DFT results

## α-GeS
r2SCAN0 results
volume of the unit cell: 177.4 Å³
number of atoms in the cell: 8

## In (I4/mmm)
PET-OMAD-S (machine-learned potential) results
remark: doubtful
volume of the unit cell (2 atoms): 51.19 Å³

## B2 NiSi (Pm-3m)
SevenNet-l3i5 (machine-learned potential) results
volume of the unit cell: 22.59 Å³
number of formula units Z: 1
volume per atom: 11.29 Å³

## alpha-BaZrP₂O₈ (C2/m, No. 12)
r2SCAN+rVV10 results
volume of the unit cell (24 atoms): 353.0 Å³

## CuSiAsS (R3m, No. 160)
r2SCAN results
volume of the unit cell (hexagonal axes): 228.2 Å³
number of atoms in the cell: 12
volume per atom: 19.02 Å³

## AlAgSr₂ (P2₁/m, No. 11)
WC results
volume of the unit cell: 250.4 Å³
number of atoms in the cell: 8
volume per atom: 31.30 Å³

## Pt₃IrCa₂ (R3̄m, No. 166)
SCAN+rVV10 results
volume of the unit cell (hexagonal axes): 317.1 Å³
number of formula units Z: 3

## RbBaC₂O₆ (C2/c, No. 15)
r2SCAN results
volume of the unit cell (Z = 4): 694.8 Å³
volume per atom: 17.37 Å³

## Cs2PtTe2 (Cmmm)
r2SCAN+rVV10 results
volume of the unit cell (Z = 2): 375.7 Å³
volume per atom: 37.57 Å³

## Ga₃PtLa (I4mm, No. 107)
r2SCAN results
volume of the unit cell (Z = 2): 200.5 Å³
volume per atom: 20.05 Å³

## L10 PtCr
r2SCAN results
volume of the unit cell (2 atoms): 28.58 Å³

## Ga₃NSb₂ (I4̄m2, No. 119)
HSEsol results
volume of the unit cell (Z = 2): 255.2 Å³